First-principles data

TcIrB4 (Pmm2, no. 25)
functional: r2SCAN+rVV10
unit cell volume: 54.96 Å³
number of atoms in the cell: 6
volume per atom: 9.160 Å³

Cd2Bi (P-6m2)
functional: MACE-MPA-0 (machine-learned potential)
cell volume: 83.17 Å³
number of formula units Z: 1
volume per atom: 27.72 Å³

AlNb2Te4 (P21/c)
functional: r2SCAN+rVV10
conventional cell volume (28 atoms): 744.2 Å³

Zn7S3SeTe3 (R3m, no. 160)
functional: PBEsol
volume of the conventional unit cell (hexagonal axes, 42 atoms): 800.8 Å³

W2Co3Cu (R-3m, no. 166)
functional: mBEEF
unit-cell volume (hexagonal axes): 218.9 Å³
number of formula units Z: 3

TlSe-type InGaSe2 (I4/mcm, no. 140)
functional: r2SCAN+rVV10
unit cell volume: 404.0 Å³
number of formula units Z: 4

Ta2HfSiC4 (P3m1)
functional: PBEsol
volume of the conventional unit cell (8 atoms): 106.3 Å³

Sb3GaN4 (P3m1, no. 156)
functional: r2SCAN
cell volume (Z = 1): 124.1 Å³

YLuTa2O8 (P2, no. 3)
functional: MACE-MPA-0 (machine-learned potential)
conventional cell volume: 150.7 Å³
number of atoms in the cell: 12

BiCuOS (P4/nmm, no. 129)
functional: r2SCAN-L
unit cell volume: 129.4 Å³
number of formula units Z: 2

Sc3CoAl3Ge2 (P-62m)
functional: LDA
volume of the conventional unit cell: 143.0 Å³
number of atoms in the cell: 9
volume per atom: 15.89 Å³

LiLaNb2O7 (I-4m2, no. 119)
functional: SevenNet-l3i5 (machine-learned potential)
unit cell volume (Z = 2): 310.6 Å³

LuI3 (R-3)
functional: HSE06+D3
unit cell volume (hexagonal axes, Z = 6): 923.0 Å³
volume per atom: 38.46 Å³

Cu2Sb-type MnAlGe (P4/nmm, no. 129)
functional: MACE-MPA-0 (machine-learned potential)
unit-cell volume (6 atoms): 88.23 Å³

ScTaZn4 (P63mc, no. 186)
functional: r2SCAN+SOC
unit cell volume (12 atoms): 185.7 Å³

Ca2Zr3O8 (C2/m, no. 12)
functional: r2SCAN0
volume of the conventional unit cell: 368.2 Å³
number of formula units Z: 2

CdZnS2 (R-3m, no. 166)
functional: LDA
conventional cell volume (hexagonal axes): 208.8 Å³
number of atoms in the cell: 12

Sc3O4At (P4/mmm)
functional: r2SCAN
unit-cell volume: 125.3 Å³
number of formula units Z: 1
volume per atom: 15.67 Å³

L21 Co2MnSn
functional: PBE
volume of the unit cell: 214.9 Å³
number of atoms in the cell: 16
volume per atom: 13.43 Å³

HfSiC2 (Pmm2, no. 25)
functional: rev-vdW-DF2
cell volume V (4 atoms): 49.76 Å³
volume per atom: 12.44 Å³

Cu2Au (Cmcm, no. 63)
functional: LDA
unit-cell volume: 155.5 Å³
number of formula units Z: 4

KH (R3m, no. 160)
functional: BLYP
cell volume V (hexagonal axes): 278.6 Å³
number of formula units Z: 6

Si4As7N (R3, no. 146)
functional: vdW-DF2
cell volume V (hexagonal axes): 725.5 Å³
number of atoms in the cell: 36

C54-TiSi2
functional: PBE
unit cell volume: 341.8 Å³
number of formula units Z: 8